{"compound": "NaPbGaF6", "space_group": "P312", "method": "r2SCAN", "formation energy from the elements [eV per atom]": -2.8}
{"compound": "Sr4AlTaO8", "space_group": "Cmmm, no. 65", "system": "temperature: 300 K", "method": "r2SCAN", "median phonon mean free path for heat conduction [nm]": 37, "κ-weighted median phonon speed [km s⁻¹]": 3.2, "median heat-carrier lifetime [ps]": 13}
{"compound": "MgZnSeS", "space_group": "R3m, no. 160", "method": "r2SCAN", "formation energy from the elements [eV per atom]": -1.2}
{"compound": "NiZnGa2", "space_group": "Cmcm", "method": "r2SCAN", "formation energy from the elements [eV per atom]": -0.2}